Computed values

Q: What does PBE give for tetragonal SrPd$_{2}$As$_{2}$ [I4/mmm, #139]?
A: The cell volume is 204.5 Å³, the number of atoms in the cell is 10 and the volume per atom is 20.45 Å³.

Q: What does r2SCAN give for rhombohedral MgHfAs$_{2}$ [R-3m, #166]?
A: The cell volume (hexagonal axes, 12 atoms) is 246.2 Å³.

Q: What does r2SCAN+rVV10 give for orthorhombic La$_{2}$CuGaSe$_{5}$ [Cmc2$_{1}$, #36]?
A: The cell volume is 875.9 Å³, the number of atoms in the cell is 36 and the volume per atom is 24.33 Å³.

Task: estimate the r2SCAN result for tetragonal Mg$_{2}$ZrSn [P4/mmm, #123].
Answer: cell volume (Z = 1) 84.76 Å³

Task: estimate the PBEsol result for orthorhombic ordered ZrSi$_{0.5}$Ge$_{0.5}$ [Pmn2$_{1}$, #31].
Answer: cell volume (8 atoms) 142.3 Å³

Q: What does HSE06+D3 give for Li2PdCl6 [Pnnm]?
A: The cell volume is 359.1 Å³ and the number of formula units Z is 2.

Q: What does r2SCAN+rVV10 give for monoclinic Ni$_{3}$CoTe$_{8}$ [C2/m, #12]?
A: The cell volume (Z = 2) is 544.8 Å³ and the volume per atom is 22.70 Å³.

Q: What does WC give for epsilon-indium sulfide?
A: The cell volume (hexagonal axes) is 674.9 Å³ and the number of formula units Z is 6.